Computed values

* barium platinum boride BaPt6B3 in P1, #1: r2SCAN resistivity–mean free path product along the worst axis 38.8 ×10⁻¹⁶ Ω m²